[DFT (PBEsol)] elemental lithium (Li) (space group #225): unit cell volume (4 atoms) = 80.83 Å³
[DFT (r2SCAN)] Cd2 F6 S1 Zn2 (space group #227): unit cell volume = 1239 Å³, number of formula units Z = 8, volume per atom = 14.08 Å³
[DFT (r2SCAN)] Al12 Ni1 Y4 (space group #229): conventional cell volume (34 atoms) = 627.3 Å³
[PBE+D3(BJ)] In4 S2 Se1 Te1 (space group #160): volume of the unit cell (hexagonal axes) = 696.7 Å³, number of formula units Z = 3
[r²SCAN+rVV10] alpha-GeSe (space group Pnma): cell volume V (8 atoms) = 189.5 Å³, volume per atom = 23.69 Å³
[DFT (r2SCAN)] Ba1 Co1 Ir1 P2 (space group #119): volume of the unit cell = 188.2 Å³, number of formula units Z = 2
[DFT (r2SCAN)] rock salt chromium monoselenide: unit cell volume (Z = 4) = 150.6 Å³
[LAK] KYNb2O6 (space group I-42m): unit cell volume (20 atoms) = 257.7 Å³